DFT results

RhNiLiSb (space group P4/nmm, No. 129) was studied in DFT-r2SCAN (remark: the magnetic order is undecided), where its magnetic moment per atom equals 0.04 μB per atom.

chalcopyrite-ordered GaSb0.5As0.5 was studied in DFT-r2SCAN, where its magnetic moment per atom equals 0.00 μB per atom.

Within r2SCAN+U, MoFe3Ba4O12 (space group P4/mmm, No. 123) is found to have a magnetic moment per atom of 0.20 μB per atom.

Mg3BO6H3 (space group P-6m2, No. 187) was studied in r2SCAN+rVV10, where its magnetic moment per atom equals 0.00 μB per atom.